Computed values

zinc oxide (F-43m) / r2SCAN / unit cell volume 95.06 Å³ / number of formula units Z 4
In2TiLa5N2 (I4/mmm) / r2SCAN+SOC / unit-cell volume (20 atoms) 497.3 Å³